Calculated properties

Compound, Space group, Method, Result
WAl₂, "Fm-3m, No. 225", r²SCAN, conventional cell volume (Z = 4) 223.8 Å³; volume per atom 18.65 Å³
B1 indium nitride, -, PBEsol, cell volume 100.5 Å³; number of formula units Z 4
Li7Np2N6, Cmmm, r²SCAN, cell volume V (Z = 2) 403.5 Å³
LaInBr₄, "Pmc2₁, No. 26", optB86b-vdW, volume of the unit cell 369.8 Å³; number of atoms in the cell 12; volume per atom 30.82 Å³